DFT results

1. C12H8CoN8 [P-1]: r2SCAN+rVV10 elastic constant C45 3.9 GPa, elastic constant C46 -0.3 GPa, elastic constant C56 -0.1 GPa
2. ordered In0.75Al0.25Sb [I-42m]: r2SCAN+rVV10 and r2SCAN elastic constant C11 71.0 GPa, elastic constant C12 38.0 GPa, elastic constant C13 38.1 GPa, elastic constant C33 70.8 GPa, elastic constant C44 32.3 GPa, elastic constant C66 32.3 GPa
3. InTe2 [Cmcm]: r2SCAN+rVV10 (remark: elastically unstable) elastic constant C44 -18.3 GPa, elastic constant C55 18.6 GPa, elastic constant C66 10.9 GPa
4. YbSn [P4/mmm]: r2SCAN elastic constant C11 83.4 GPa, elastic constant C12 26.6 GPa, elastic constant C13 36.3 GPa, elastic constant C33 101 GPa, elastic constant C44 33.7 GPa, elastic constant C66 26.1 GPa
5. CaZn2 [Imma]: r2SCAN elastic constant C11 117 GPa, elastic constant C12 14.5 GPa, elastic constant C13 37.0 GPa, elastic constant C22 94.3 GPa, elastic constant C23 33.6 GPa, elastic constant C33 73.9 GPa
6. NiIrCuGa [F-43m]: r2SCAN elastic constant C11 250 GPa, elastic constant C12 204 GPa, elastic constant C44 115 GPa
7. CuZnAuO4 [Imma]: r2SCAN elastic constant C11 252 GPa, elastic constant C12 102 GPa, elastic constant C13 50.2 GPa, elastic constant C22 275 GPa, elastic constant C23 66.1 GPa, elastic constant C33 56.8 GPa
8. BaSr3Ge2 [Pmc21]: r2SCAN elastic constant C44 16.3 GPa, elastic constant C55 23.4 GPa, elastic constant C66 16.0 GPa